Simulation summary

WMo in Cmmm; rev-vdW-DF2; cell volume V 63.35 Å³; number of formula units Z 2
VBe12 in I4/mmm; r2SCAN+rVV10; cell volume V 215.0 Å³; number of formula units Z 2; volume per atom 8.270 Å³
In4GaPAs4 in R3m; SevenNet-l3i5 (machine-learned potential); cell volume V (hexagonal axes, 30 atoms) 834.6 Å³; volume per atom 27.82 Å³
3C-aluminum nitride; GGA-PBE; cell volume V 85.37 Å³; number of formula units Z 4
Ni₉ZnSb₂ in P4/mmm, no. 123; r²SCAN; cell volume V (Z = 1) 144.5 Å³
vacancy-ordered double perovskite rubidium hexachloropalladate in Fm-3m, no. 225; r2SCAN+rVV10; cell volume V (36 atoms) 939.2 Å³
Ca₂Pd₂Sn in C2/c, no. 15; r²SCAN; cell volume V (20 atoms) 456.6 Å³
MgCd3Se4 in P-43m; PET-MAD-S 1.6 (machine-learned potential); cell volume V 225.1 Å³; number of formula units Z 1